Calculated properties

Formula; Method; Remark; Vibrational entropy at 300 K [k_B per atom]; ZPE [meV/atom]
Si₀.₅₁La₀.₃Zr₀.₁₉O₁.₀₂N₀.₅₅ glass; r2SCAN+rVV10; a learned potential made the glass; 2.10; 83.9
Se₅₆As₃₁Si₁₃ glass; r2SCAN+rVV10; a learned potential made the glass; 4.64; 32.0
N₂₈Ti₂₈Mg₂₃Cu₂₁ glass; DFT-r2SCAN; "a learned potential made the glass; the alloy has partly unmixed; some cells are partly ordered"; 2.87; 54.2
SiO₂-doped HfO₂ glass (17 mol% SiO₂); r2SCAN+rVV10; a learned potential made the glass; 2.32; 73.7
glassy Zr₆₂Ti₃₈; DFT-r2SCAN; "a learned potential made the glass; some cells are partly ordered"; 4.45; 27.4
Al₀.₅₈Si₀.₄₂O₀.₆₈N₀.₆₈ glass; r2SCAN+rVV10; a learned potential made the glass; 1.43; 100
amorphous As35Te60Se5; r2SCAN+rVV10; a learned potential made the glass; 5.70; 20.4
amorphous Ta34Zr30Y20Sc16 oxide; r2SCAN+rVV10; a learned potential made the glass; 2.37; 68.4
amorphous Hf40Ta35La25 oxide; r2SCAN+rVV10; a learned potential made the glass; 2.59; 65.8
Te₅₃Ge₂₇As₂₀ glass; r2SCAN+rVV10; a learned potential made the glass; 5.41; 22.2
Ge₅₀S₅₀ glass; r2SCAN+rVV10; a learned potential made the glass; 3.98; 36.0
Se₉₄Ge₆ glass; r2SCAN+rVV10; a learned potential made the glass; 5.33; 24.8
glassy Zr₆₈Si₃₂; DFT-r2SCAN; a learned potential made the glass; 3.80; 35.3
(Na₂O)₀.₁₄₇(K₂O)₀.₁₆₂(BaO)₀.₁₈₄(P₂O₅)₀.₅₀₇ glass; r2SCAN+rVV10; a learned potential made the glass; 2.45; 88.2
Se₃₉Ge₃₂Te₂₉ glass; r2SCAN+rVV10; a learned potential made the glass; 5.15; 25.1
glassy Ta₆₅Ni₃₅; DFT-r2SCAN; a learned potential made the glass; 4.49; 27.1